Calculated properties

Compound, Space group, System, Theory, Remark, Result
CrGaNb2O8, C2/m, -, HSE06, -, mass density 4.775 g/cc; average nearest-neighbor distance ⟨d_NN⟩ 1.851 Å; a 8.703 Å; b lattice parameter 5.717 Å; lattice parameter c 6.088 Å; conventional unit-cell parameter β 90.31 deg
monoclinic AlCrO4F, #15, -, r²SCAN+rVV10, -, mass density 3.26 g/cc; decomposition energy (negative if stable) -30 meV per atom; energy of cohesion 5.37 eV per atom
rhombohedral Ba2NiSbO6, #166, -, r2SCAN, -, mass density 6.52 g/cc; energy of cohesion 5.01 eV per atom
Nb3VMo2Si4, Amm2, -, r2SCAN, -, mass density 7.071 g/cc; average nearest-neighbor distance ⟨d_NN⟩ 2.487 Å; a 3.470 Å; b lattice parameter 9.338 Å; lattice parameter c 9.188 Å; mean nearest-neighbour (NN) distance of niobium for a coordination number of 6 2.624 Å
tetragonal cadmium nickel tin selenide (CdNiSnSe4), #82, -, r2SCAN, not the ground state, mass density 5.404 g/cc; average nearest-neighbor distance ⟨d_NN⟩ 2.445 Å; a 5.851 Å; lattice parameter c 10.87 Å; mean distance between the nickel site and the 4 closest atoms 2.378 Å
YRu2B2, Fddd, -, r2SCAN, -, mass density 7.28 g/cc; decomposition energy (negative if stable) -47 meV per atom; energy of cohesion 6.43 eV per atom; N(E_F) 0.26 per eV per atom
Be2PN3, Cmc21, -, r²SCAN+rVV10, -, mass density 3.24 g/cc; decomposition energy (negative if stable) -170 meV per atom; energy of cohesion 5.51 eV per atom
Pr2AlGe4, Pnma, -, PBEsol, -, mass density 6.63 g/cc; N(E_F) 0.32 per eV per atom
SiTe, R3m, -, r²SCAN+rVV10, -, mass density 5.22 g/cc; decomposition energy (negative if stable) 316 meV per atom; energy of cohesion 3.43 eV per atom
rhombohedral Si2O3Cl2, #148, -, r²SCAN+rVV10, -, mass density 2.16 g/cc; decomposition energy (negative if stable) 34 meV per atom; energy of cohesion 5.44 eV per atom
orthorhombic CrOF, #31, -, r²SCAN+U, -, mass density 4.58 g/cc; decomposition energy (negative if stable) 47 meV per atom
tetragonal lanthanum yttrium carbide (LaYC4), #123, 1/1 superlattice, PBEsol, -, mass density 5.071 g/cc; average nearest-neighbor distance ⟨d_NN⟩ 1.708 Å; a 3.772 Å; lattice parameter c 6.349 Å; mean nearest-neighbour (NN) distance of yttrium for a coordination number of 10 2.700 Å; mean nearest-neighbour (NN) distance of lanthanum for a coordination number of 10 2.702 Å
hexagonal ScPtIn intermetallic, #189, -, r2SCAN, -, mass density 10.12 g/cc; decomposition energy (negative if stable) -31 meV per atom; energy of cohesion 5.06 eV per atom; N(E_F) 0.75 per eV per atom
orthorhombic Li3SbSe4, #33, -, r²SCAN+rVV10, -, mass density 3.87 g/cc; energy of cohesion 3.16 eV per atom
CaMg5Ta2O2N6, Pc, -, r2SCAN, -, mass density 6.26 g/cc; decomposition energy (negative if stable) 119 meV per atom; energy of cohesion 5.45 eV per atom
monoclinic calcium hafnium ruthenium oxide (Ca2HfRuO6), #14, -, r2SCAN, -, mass density 6.29 g/cc
hexagonal palladium copper antimonide (PdCu2Sb2), #194, -, r²SCAN+rVV10, -, mass density 8.65 g/cc; decomposition energy (negative if stable) 197 meV per atom; energy of cohesion 3.68 eV per atom; N(E_F) 0.35 per eV per atom
PdSc16W15N48, P1, -, r2SCAN, -, mass density 7.61 g/cc; energy of cohesion 6.25 eV per atom
triclinic magnesium scandium tungsten telluride (MgSc2WTe6), #2, -, r2SCAN, -, mass density 6.18 g/cc; decomposition energy (negative if stable) 60 meV per atom; energy of cohesion 4.04 eV per atom; N(E_F) 0.13 per eV per atom
hexagonal LiAu3Sn4 intermetallic, #186, -, r2SCAN, -, mass density 9.71 g/cc; decomposition energy (negative if stable) -22 meV per atom; energy of cohesion 3.36 eV per atom; N(E_F) 0.27 per eV per atom
Ge15Se68Te17 glass, -, -, r²SCAN+rVV10, a learned potential made the glass, ρ 4.509 g/cc; modulus of elasticity in tension 15.179 GPa; average atomic coordination 2.337; mean bond length 2.443 Å; formation energy per atom -0.042 eV per atom
Ba2BiAs2, Cmmm, -, r²SCAN+rVV10, elastically unstable, mass density 6.60 g/cc
orthorhombic cesium beryllium vanadium sulfide (CsBeVS3), #63, -, r2SCAN, -, mass density 3.61 g/cc; decomposition energy (negative if stable) 45 meV per atom; energy of cohesion 4.30 eV per atom
Ga29As21Ge11Se39 glass, -, -, r²SCAN+rVV10, a learned potential made the glass, ρ 4.866 g/cc; modulus of elasticity in tension 43.129 GPa; average atomic coordination 3.293; mean bond length 2.464 Å; formation energy per atom -0.341 eV per atom